Calculated properties

According to r2SCAN + SOC, hole carriers in C$_{12}$H$_{10}$Br$_{4}$Hg$_{2}$N$_{4}$ (space group P$\bar{1}$) (remark: The holes are so heavy that they may hop rather than move in bands, which the calculation assumes) has a Seebeck coefficient at 600 K (doping 1e+18 per cm³) of 755 μV/K, a Seebeck coefficient at 600 K (doping 1e+19 per cm³) of 557 μV/K, a Seebeck coefficient at 600 K (doping 1e+20 per cm³) of 359 μV/K and a Seebeck coefficient at 600 K (doping 1e+21 per cm³) of 162 μV/K.

At the r²SCAN level, As$_{2}$AuNiSr$_{2}$ (space group P$\bar{6}$m2) shows a mean Bader charge (Sr) of 1.44 e, a mean Bader charge (Ni) of -0.31 e, a mean Bader charge (Au) of -0.71 e and a mean Bader charge (As) of -0.92 e.

According to DD-RSH-CAM, a missing As atom (V$_\text{As}$) in As$_{2}$O$_{8}$SrZn$_{2}$ (space group P2$_{1}$/c) (at (0.45, 0.7, 0.06) on a 4e lattice site) has a transition level above valence band (+3/+2) of 0.01 eV, a transition level below conduction band (+3/+2) of 7.69 eV, a transition level above valence band (0/-1) of 4.61 eV, a transition level below conduction band (0/-1) of 3.09 eV, a transition level above valence band (-1/-3) of 5.61 eV and a transition level below conduction band (-1/-3) of 2.09 eV.

According to HSE, Al$_{4}$Ga$_{3}$P$_{7}$ (space group R3m) (at the lattice parameters of Ga$_{3}$Al$_{4}$As$_{7}$) has a calculated smallest direct gap of 2.220 eV.

At the r2SCAN+rVV10 level, AgBr$_{4}$CsSr (space group P2$_{1}$/m) shows a nearest neighbours (Ag–Br) of 2.60 Å, a nearest neighbours (Sr–Br) of 3.03 Å and a nearest neighbours (Cs–Br) of 3.42 Å.

At the r2SCAN with HSE06 band edges level, Ti on Sr's site in SrTiN2 (space group P4/nmm) (remark: further charges may be stable) shows a unpaired electrons (charge +2) of 0.00 and a unpaired electrons (charge +1) of 1.

According to r2SCAN+rVV10, Ag$_{2}$STe$_{3}$Y$_{2}$ (space group Cm) has an elastic constant (C46) of -3.8 GPa.

At the HSE06 + SOC level, conduction electrons in AuGe$_{4}$K$_{3}$ (space group Pmmn) shows a Seebeck coefficient at 900 K (doping 1e+18 per cm³) of -607 μV/K, a Seebeck coefficient at 900 K (doping 1e+19 per cm³) of -459 μV/K, a Seebeck coefficient at 900 K (doping 1e+20 per cm³) of -266 μV/K and a Seebeck coefficient at 900 K (doping 1e+21 per cm³) of -96 μV/K.